Calculated properties

compound & symmetry & theory & result \\
\hline
tetragonal Co4FeMn3 & No. 123 & r²SCAN & product of resistivity and electron mean free path along the least favourable axis 14.0 ×10⁻¹⁶ Ω m²; spin polarization of the current 85 % \\
YHf2Cu4Si4 & Immm & r²SCAN & product of resistivity and electron mean free path along the least favourable axis 25.8 ×10⁻¹⁶ Ω m² \\
monoclinic AuPd6Sn & No. 12 & r²SCAN & product of resistivity and electron mean free path along the least favourable axis 12.0 ×10⁻¹⁶ Ω m² \\
tetragonal Cr2Si2U & No. 139 & r²SCAN & product of resistivity and electron mean free path along the least favourable axis 49.5 ×10⁻¹⁶ Ω m²; spin polarization of the current -39 % \\
hexagonal Ag5Al & No. 189 & r²SCAN & product of resistivity and electron mean free path along the least favourable axis 12.0 ×10⁻¹⁶ Ω m² \\
MgMnPt2 & P4/mmm & r²SCAN & product of resistivity and electron mean free path along the least favourable axis 18.8 ×10⁻¹⁶ Ω m² \\
monoclinic ordered Mg0.5Zn2.5Au2 & No. 12 & r²SCAN & product of resistivity and electron mean free path along the least favourable axis 12.2 ×10⁻¹⁶ Ω m² \\
rhombohedral FeNi3O24P6Sn2 & No. 146 & r2SCAN+U & product of resistivity and electron mean free path along the least favourable axis 185 ×10⁻¹⁶ Ω m²; spin polarization of the current 100 % \\